We ran HSE06 on Mg₂AuGaSe₄ [I-42m, #121] (under 6 GPa) (remark: without LO-TO splitting) and found that its top zone-centre optical mode is 330 1/cm.